Computed values

crystal; symmetry; system; method; remark; result
ordered Zr0.75Ti0.25Pd3; P-3m1; -; GGA-PBEsol; -; volume 15.4 Å³/atom
WAlGe; F222; -; r²SCAN; -; states at the Fermi level 0.42 per eV per atom
F-43m GaSb(110) on Cmcm BaPdS2(110); -; -; r²SCAN+rVV10; -; "work of separation 0.422 J/m²; shortest distance across 2.53 Å; interface dipole 1.33 eV"
half-Heusler VRuSb; -; Ru-99 Mossbauer data; r²SCAN; -; "isomer shift against Ru metal (Ru) -0.16 mm/s; quadrupole coupling (Ru) 0.00 mm/s"
amorphous Ta2O5-doped ZrO2 (5.3 mol% Ta2O5); -; -; r²SCAN+rVV10; a learned potential made the glass; "harmonic heat capacity (100 K) 0.167 J/(g K); harmonic heat capacity (150 K) 0.263 J/(g K); harmonic heat capacity (200 K) 0.337 J/(g K); harmonic heat capacity (250 K) 0.392 J/(g K); harmonic heat capacity (300 K) 0.432 J/(g K); harmonic heat capacity (400 K) 0.482 J/(g K)"
CoP2; P21/c; holes; r²SCAN + spin-orbit coupling; The undoped crystal's own electrons and holes change the coefficient by 10 μV/K or more up to 10¹⁹ per cm³ at 600 K and up to 10²⁰ at 900 K, and the second set's often at heavier doping and lower temperature too. Those values hang on the gap, and on giving electrons and holes the same relaxation time. r2SCAN usually makes a gap too narrow. HSE06 gives these bands a gap of 0.77 eV; "Seebeck coefficient at 600 K (doping 1e+18 per cm³) 293 μV/K; Seebeck coefficient at 600 K (doping 1e+19 per cm³) 421 μV/K; Seebeck coefficient at 600 K (doping 1e+20 per cm³) 255 μV/K; Seebeck coefficient at 600 K (doping 1e+21 per cm³) 122 μV/K"
burpalite (Na2CaZrSi2O7F2); -; sulfur replacing fluorine (S_F), 4e site (0.37, 0.13, 0.99); r²SCAN with HSE06 band edges; further charges may be stable; "zero phonon line (electron capture at charge 0) 3.73 eV; relaxation energy (electron capture at charge 0) 1.30 eV; mean phonon energy (electron capture at charge 0) 56 meV; lower bound on the Huang Rhys factor (electron capture at charge 0) 23.4; emission peak if radiative (electron capture at charge 0) 2.43 eV"
CaIn2SnO6; R3; -; r²SCAN; -; "lattice constant a 5.531 Å; lattice constant c 14.74 Å; density 6.180 g/cm³; mean distance to the nearest neighbour 2.111 Å; shortest distance from In to its first shell of neighbours 2.110 Å; longest distance from In to its first shell of neighbours 2.280 Å"
Tm5Ni2In4; Pbam; -; r²SCAN; -; "electrons per atom (filled shells, Tm 5d) 2.2; band centre from the Fermi level (filled shells, Tm 5d) -2.20 eV; electrons per atom (filled shells, Ni 3d) 8.9; band centre from the Fermi level (filled shells, Ni 3d) -2.00 eV; electrons per atom (filled shells, In 5s) 1.1; band centre from the Fermi level (filled shells, In 5s) -6.01 eV"
HfSe3(001) on a CdZnTe2(100) [zincblende (110)] substrate; -; -; r²SCAN+rVV10 with HSE06 band edges; -; "valence offset (film less substrate) -0.24 eV; conduction offset (film less substrate) -0.94 eV"
Ta6MoW4Ir; Imm2; -; SevenNet-l3i5 (machine-learned potential); -; formation energy -0.23 eV/atom
Hf5GaSn3; P6_3/mcm; -; r²SCAN; -; "rms displacement along one axis at 298 K (Hf) 0.072 Å; rms displacement along one axis at 298 K (Ga) 0.075 Å; rms displacement along one axis at 298 K (Sn) 0.073 Å"
KSc(CO3)2; R-3; -; r²SCAN; -; mean electron effective mass 1.30 m_e
Na2NiRhO4; P2/m; -; r²SCAN+U; -; "plasma frequency 1.64 eV; rms Fermi velocity 1.74 ×10⁵ m/s; resistivity times mean free path 37.1 ×10⁻¹⁶ Ω m²; lowest plasma frequency 0.66 eV; highest plasma frequency 2.37 eV; resistivity times mean free path along best axis 19.5 ×10⁻¹⁶ Ω m²"
La2CrSbO7; Imma; -; r²SCAN+U; -; "vibrational free energy (50 K) 63 meV/atom; vibrational free energy (100 K) 61 meV/atom; vibrational free energy (200 K) 52 meV/atom; vibrational free energy (298 K) 35 meV/atom; vibrational free energy (600 K) -53 meV/atom; vibrational free energy (1000 K) -226 meV/atom"
TlGeSbO4; P21/m; -; r²SCAN+rVV10; -; "calculated least direct gap 3.26 eV; calculated band gap with spin-orbit coupling 2.98 eV"
LiSrRuF6; P312; -; r²SCAN shifted to the HSE06 gap; -; "onset of direct absorption at 1 per μm 4.78 eV; calculated onset above band gap 2.01 eV; onset of direct absorption at 10 per μm 7.14 eV; direct absorption at 589 nm 0.00 per μm; efficiency of an ideal solar cell 0.5 μm thick by direct absorption 0.5 %"
LaCrF7; P2_1/c; -; r²SCAN+U; -; "nearest neighbours (Cr–F) 1.80 Å; nearest neighbours (La–F) 2.31 Å"
Se2F; P1; -; r²SCAN+rVV10; -; "vibrational free energy (50 K) 32 meV/atom; vibrational free energy (100 K) 26 meV/atom; vibrational free energy (298 K) -30 meV/atom; vibrational free energy (600 K) -174 meV/atom; vibrational free energy (1000 K) -425 meV/atom"
Zn2Si5O12; P2_1; -; r²SCAN; -; bulk modulus 33 GPa
Li3Tb2YSe6; C2/m; -; r²SCAN; -; volume 23.3 Å³/atom
VCrMn2; P4/mmm; -; r²SCAN; -; net magnetic moment 0.25 μB/atom
MgCu2P2; P-3m1; -; r²SCAN; -; "quadrupole coupling size (Cu) 2.48 MHz; highest NQR line (Cu) 1.24 MHz; field gradient Vzz (P) -3.06 ×10²¹ V/m²; field gradient's asymmetry (P) 0.00"
Y3Pt4Ge4; C2/m; neutral Pt vacancy, 33-atom cell; r²SCAN+D3(BJ)-ATM; -; density of states within about 0.4 eV of the Fermi level 0.392 states/eV per atom